Formula & Space group & Functional & Result & measured \\
\hline
K2CuAs & Cmcm & r²SCAN+rVV10 & E_hull 0.0 meV/atom; cohesive energy E_c 2.70 eV/atom; crystallographic density D_x 3.32 g cm⁻³ & - \\
K2LiTe2 & C2/m & r²SCAN+rVV10 & E_hull 63 meV/atom; cohesive energy E_c 2.79 eV/atom; crystallographic density D_x 3.30 g cm⁻³; DFT+SOC formation energy -1.093 eV/atom & - \\
Rb2NaGaO3 & C2/m & r2SCAN meta-GGA & E_hull 8 meV/atom; cohesive energy E_c 3.74 eV/atom; crystallographic density D_x 4.25 g cm⁻³ & - \\
LaAlNpO6 & P-31c & r2SCAN meta-GGA & E_hull 44 meV/atom; cohesive energy E_c 6.52 eV/atom; crystallographic density D_x 6.64 g cm⁻³; DFT+SOC formation energy -3.341 eV/atom & - \\
Cs2CuI8 & P-1 & r²SCAN+rVV10 & E_hull 37 meV/atom; cohesive energy E_c 2.28 eV/atom; crystallographic density D_x 4.76 g cm⁻³; DFT+SOC formation energy -0.698 eV/atom & - \\
Al2BiAs & I-42d & r²SCAN+rVV10 & E_hull 44 meV/atom; cohesive energy E_c 3.53 eV/atom; crystallographic density D_x 5.23 g cm⁻³; DFT+SOC formation energy -0.240 eV/atom & - \\
BaSrAmSbO6 & P-1 & r2SCAN meta-GGA & E_hull 13 meV/atom; cohesive energy E_c 5.29 eV/atom; crystallographic density D_x 7.48 g cm⁻³; DFT+SOC formation energy -2.734 eV/atom & - \\
TlLaSnCl6 & P-31c & r²SCAN+rVV10 & E_hull 105 meV/atom; cohesive energy E_c 3.85 eV/atom; crystallographic density D_x 3.72 g cm⁻³; DFT+SOC formation energy -1.838 eV/atom & - \\
SrCaZnP2 & Cmc21 & r2SCAN meta-GGA & E_hull 0.0 meV/atom; cohesive energy E_c 3.59 eV/atom; crystallographic density D_x 3.63 g cm⁻³ & - \\
Bi3V16O32 & P1 & r²SCAN+U & E_hull 13 meV/atom; crystallographic density D_x 5.57 g cm⁻³; DFT+SOC formation energy -2.326 eV/atom & - \\
MgHgSe2 & P-4m2 & r²SCAN+rVV10 & E_hull 37 meV/atom; cohesive energy E_c 2.82 eV/atom; crystallographic density D_x 5.79 g cm⁻³; DFT+SOC formation energy -0.832 eV/atom & - \\
NiRe2O8·4H2O & P-1 & r²SCAN+U+rVV10 & E_hull 0.0 meV/atom; crystallographic density D_x 4.22 g cm⁻³; DFT+SOC formation energy -1.389 eV/atom & Ni(ReO4)2(H2O)4 (phase not stated): density = 3.95 g/cm³ \\
YbSnI4 & P2/m & r²SCAN+rVV10 & E_hull 0.0 meV/atom; cohesive energy E_c 3.06 eV/atom; crystallographic density D_x 5.53 g cm⁻³; DFT+SOC formation energy -1.100 eV/atom & - \\
Na2NiMnO4 & P2/m & r²SCAN+U & E_hull 20 meV/atom; crystallographic density D_x 4.62 g cm⁻³ & - \\
C8H7NS & P2_1 & r²SCAN+rVV10 & E_hull 234 meV/atom; cohesive energy E_c 5.00 eV/atom; crystallographic density D_x 1.39 g cm⁻³ & - \\
TiO2 & Pnma & r2SCAN meta-GGA & E_hull 39 meV/atom; cohesive energy E_c 6.74 eV/atom; crystallographic density D_x 4.08 g cm⁻³ & TiO2 (phase not stated): cohesive energy = 1913 kJ/mol (atomisation enthalpy at 298 K); TiO2 (rutile, P42/mnm): density = 4.26 g/cm³ (white pigment) \\